Simulation summary

* Co₂TeSe₃ [C2/m]: r²SCAN+rVV10 unscreened Drude plasma energy 3.42 eV, lowest of the three principal unscreened plasma energies 2.35 eV, ħω of the lowest plasmon 20.85 eV, fraction of incident sunlight absorbed by an opaque specimen 45 %, T_vis of a 10 nm film 26 %, spectral extent of optical hyperbolicity 0.00 eV
* La₆Se₅S [C2/m]: r²SCAN+rVV10 unscreened Drude plasma energy 4.26 eV, lowest of the three principal unscreened plasma energies 3.92 eV, ħω of the lowest plasmon 11.50 eV, −ε_1/ε_2 at 633 nm 0.75, fraction of incident sunlight absorbed by an opaque specimen 42 %, T_vis of a 10 nm film 73 %
* Y2IrAgAl4 [Amm2]: r2SCAN unscreened Drude plasma energy 3.62 eV, lowest of the three principal unscreened plasma energies 2.43 eV, ħω of the lowest plasmon 14.54 eV, −ε_1/ε_2 at 633 nm 0.11, fraction of incident sunlight absorbed by an opaque specimen 45 %, T_vis of a 10 nm film 26 %
* CuMn₂Sb₃ [P-4m2]: r2SCAN unscreened Drude plasma energy 4.87 eV, lowest of the three principal unscreened plasma energies 3.67 eV, ħω of the lowest plasmon 16.36 eV, −ε_1/ε_2 at 633 nm 0.33, fraction of incident sunlight absorbed by an opaque specimen 36 %, T_vis of a 10 nm film 22 %
* Pt₈Ca₃Sr [R3m]: r2SCAN unscreened Drude plasma energy 4.57 eV, −ε_1/ε_2 at 633 nm 0.39, fraction of incident sunlight absorbed by an opaque specimen 38 %, T_vis of a 10 nm film 28 %, spectral extent of optical hyperbolicity 0.00 eV, mean imaginary part of the interband dielectric function from 800 to 2500 nm 31
* Tb₅Si₃B [P6₃/mcm]: r2SCAN unscreened Drude plasma energy 2.18 eV, lowest of the three principal unscreened plasma energies 1.66 eV, ħω of the lowest plasmon 14.73 eV, fraction of incident sunlight absorbed by an opaque specimen 50 %, T_vis of a 10 nm film 31 %, spectral extent of optical hyperbolicity 0.00 eV
* Na3Mn4F12 [Im-3]: r²SCAN+U unscreened Drude plasma energy 1.70 eV, ħω of the lowest plasmon 1.32 eV, width of the transparent region above the plasmon frequency 6.97 eV, fraction of incident sunlight absorbed by an opaque specimen 79 %, T_vis of a 10 nm film 100 %, mean imaginary part of the interband dielectric function from 800 to 2500 nm 0.47
* Rh₅MnS [P4/mmm]: r2SCAN unscreened Drude plasma energy 4.62 eV, ħω of the lowest plasmon 21.74 eV, −ε_1/ε_2 at 633 nm 0.21, fraction of incident sunlight absorbed by an opaque specimen 33 %, T_vis of a 10 nm film 18 %, spectral extent of optical hyperbolicity 0.00 eV
* Ga₉Rh₂Sr₃ [Immm]: r2SCAN unscreened Drude plasma energy 3.36 eV, lowest of the three principal unscreened plasma energies 2.37 eV, ħω of the lowest plasmon 13.19 eV, −ε_1/ε_2 at 633 nm 0.10, fraction of incident sunlight absorbed by an opaque specimen 42 %, T_vis of a 10 nm film 25 %
* ZnNi₂B [C2/m]: r2SCAN unscreened Drude plasma energy 4.75 eV, lowest of the three principal unscreened plasma energies 3.21 eV, ħω of the lowest plasmon 14.30 eV, −ε_1/ε_2 at 633 nm 0.01, fraction of incident sunlight absorbed by an opaque specimen 42 %, T_vis of a 10 nm film 30 %
* In₃Ag₄Ca₂ [Cmce]: r2SCAN unscreened Drude plasma energy 4.68 eV, lowest of the three principal unscreened plasma energies 4.58 eV, ħω of the lowest plasmon 10.34 eV, −ε_1/ε_2 at 633 nm 1.2, fraction of incident sunlight absorbed by an opaque specimen 25 %, T_vis of a 10 nm film 34 %
* GaHfRh₂ [Fm-3m]: r2SCAN unscreened Drude plasma energy 4.53 eV, ħω of the lowest plasmon 14.74 eV, fraction of incident sunlight absorbed by an opaque specimen 53 %, T_vis of a 10 nm film 31 %, mean imaginary part of the interband dielectric function from 800 to 2500 nm 12
* Zn₁₅Mg₂Ca₂ [R-3m]: r2SCAN unscreened Drude plasma energy 5.24 eV, lowest of the three principal unscreened plasma energies 5.04 eV, ħω of the lowest plasmon 11.88 eV, −ε_1/ε_2 at 633 nm 0.48, fraction of incident sunlight absorbed by an opaque specimen 26 %, T_vis of a 10 nm film 13 %
* CuHTe [P-1]: r²SCAN+rVV10 unscreened Drude plasma energy 4.93 eV, lowest of the three principal unscreened plasma energies 0.23 eV, ħω of the lowest plasmon 2.67 eV, width of the transparent region above the plasmon frequency 0.00 eV, −ε_1/ε_2 at 633 nm 0.34, fraction of incident sunlight absorbed by an opaque specimen 51 %
* Au₂Sr₃Ge₂ [C2/m]: r2SCAN unscreened Drude plasma energy 2.83 eV, lowest of the three principal unscreened plasma energies 1.64 eV, ħω of the lowest plasmon 11.24 eV, fraction of incident sunlight absorbed by an opaque specimen 54 %, T_vis of a 10 nm film 32 %, spectral extent of optical hyperbolicity 0.00 eV
* AuSc₆As₂Se₃ [C2/m]: r2SCAN unscreened Drude plasma energy 2.39 eV, lowest of the three principal unscreened plasma energies 1.70 eV, ħω of the lowest plasmon 16.53 eV, fraction of incident sunlight absorbed by an opaque specimen 56 %, T_vis of a 10 nm film 51 %, spectral extent of optical hyperbolicity 0.00 eV
* AlRuNb₆ [Pm-3]: r2SCAN unscreened Drude plasma energy 3.49 eV, ħω of the lowest plasmon 20.92 eV, −ε_1/ε_2 at 633 nm 0.42, fraction of incident sunlight absorbed by an opaque specimen 32 %, T_vis of a 10 nm film 13 %, mean imaginary part of the interband dielectric function from 800 to 2500 nm 71
* BiAuMg₃ [P2₁/m]: r2SCAN unscreened Drude plasma energy 4.29 eV, lowest of the three principal unscreened plasma energies 3.58 eV, ħω of the lowest plasmon 11.17 eV, fraction of incident sunlight absorbed by an opaque specimen 40 %, T_vis of a 10 nm film 18 %, spectral extent of optical hyperbolicity 0.00 eV
* Zn₁₁RhCa [C2/m]: r2SCAN unscreened Drude plasma energy 5.00 eV, lowest of the three principal unscreened plasma energies 4.20 eV, ħω of the lowest plasmon 12.38 eV, −ε_1/ε_2 at 633 nm 0.72, fraction of incident sunlight absorbed by an opaque specimen 28 %, T_vis of a 10 nm film 23 %
* AuY₈Ge₃Te₄ [R-3m]: r²SCAN+rVV10 unscreened Drude plasma energy 2.01 eV, lowest of the three principal unscreened plasma energies 1.87 eV, ħω of the lowest plasmon 14.91 eV, fraction of incident sunlight absorbed by an opaque specimen 62 %, T_vis of a 10 nm film 42 %, spectral extent of optical hyperbolicity 0.00 eV
* PtNbTa₆ [Amm2]: r2SCAN unscreened Drude plasma energy 4.86 eV, lowest of the three principal unscreened plasma energies 4.18 eV, ħω of the lowest plasmon 22.42 eV, −ε_1/ε_2 at 633 nm 0.42, fraction of incident sunlight absorbed by an opaque specimen 32 %, T_vis of a 10 nm film 18 %
* Pd₂TbSi₂ [I4/mmm]: r2SCAN unscreened Drude plasma energy 5.59 eV, lowest of the three principal unscreened plasma energies 4.78 eV, −ε_1/ε_2 at 633 nm 0.47, fraction of incident sunlight absorbed by an opaque specimen 39 %, T_vis of a 10 nm film 43 %, mean imaginary part of the interband dielectric function from 800 to 2500 nm 27
* In₄PtIrSc₂ [Amm2]: r2SCAN unscreened Drude plasma energy 3.81 eV, lowest of the three principal unscreened plasma energies 3.43 eV, ħω of the lowest plasmon 13.23 eV, fraction of incident sunlight absorbed by an opaque specimen 44 %, T_vis of a 10 nm film 20 %, spectral extent of optical hyperbolicity 0.00 eV
* Ni₂HoB₂C [I4/mmm]: r2SCAN unscreened Drude plasma energy 4.75 eV, lowest of the three principal unscreened plasma energies 4.44 eV, ħω of the lowest plasmon 19.33 eV, fraction of incident sunlight absorbed by an opaque specimen 45 %, T_vis of a 10 nm film 26 %, spectral extent of optical hyperbolicity 0.00 eV
* Ga₂In₃Zn₉ [Immm]: r2SCAN unscreened Drude plasma energy 8.61 eV, lowest of the three principal unscreened plasma energies 7.79 eV, ħω of the lowest plasmon 12.03 eV, −ε_1/ε_2 at 633 nm 2.3, fraction of incident sunlight absorbed by an opaque specimen 11 %, T_vis of a 10 nm film 13 %
* CuMg₁₄Sb [P-6m2]: r2SCAN unscreened Drude plasma energy 4.51 eV, lowest of the three principal unscreened plasma energies 4.16 eV, ħω of the lowest plasmon 11.62 eV, −ε_1/ε_2 at 633 nm 1.6, fraction of incident sunlight absorbed by an opaque specimen 17 %, T_vis of a 10 nm film 19 %
* Zn₇AgSr₂ [P-4m2]: r2SCAN unscreened Drude plasma energy 5.38 eV, lowest of the three principal unscreened plasma energies 4.55 eV, ħω of the lowest plasmon 10.42 eV, −ε_1/ε_2 at 633 nm 1.4, fraction of incident sunlight absorbed by an opaque specimen 24 %, T_vis of a 10 nm film 32 %
* ZnNi₄Y₂As₃ [P-4m2]: r2SCAN unscreened Drude plasma energy 4.15 eV, lowest of the three principal unscreened plasma energies 3.68 eV, ħω of the lowest plasmon 17.18 eV, fraction of incident sunlight absorbed by an opaque specimen 47 %, T_vis of a 10 nm film 34 %, spectral extent of optical hyperbolicity 0.00 eV
* GaNiTb [Pnma]: r2SCAN unscreened Drude plasma energy 3.43 eV, lowest of the three principal unscreened plasma energies 2.85 eV, ħω of the lowest plasmon 14.28 eV, −ε_1/ε_2 at 633 nm 0.07, fraction of incident sunlight absorbed by an opaque specimen 41 %, T_vis of a 10 nm film 27 %
* MgZrPtAg [F-43m]: r2SCAN unscreened Drude plasma energy 4.56 eV, ħω of the lowest plasmon 12.63 eV, −ε_1/ε_2 at 633 nm 0.08, fraction of incident sunlight absorbed by an opaque specimen 43 %, T_vis of a 10 nm film 31 %, mean imaginary part of the interband dielectric function from 800 to 2500 nm 29
* Al₂Hf₆N [Fm-3m]: r2SCAN unscreened Drude plasma energy 2.26 eV, ħω of the lowest plasmon 14.85 eV, −ε_1/ε_2 at 633 nm 0.09, fraction of incident sunlight absorbed by an opaque specimen 44 %, T_vis of a 10 nm film 29 %, mean imaginary part of the interband dielectric function from 800 to 2500 nm 43
* CoCuRbSe₃ [P2₁/m]: r2SCAN unscreened Drude plasma energy 1.78 eV, lowest of the three principal unscreened plasma energies 0.35 eV, ħω of the lowest plasmon 14.03 eV, fraction of incident sunlight absorbed by an opaque specimen 66 %, T_vis of a 10 nm film 40 %, spectral extent of optical hyperbolicity 0.14 eV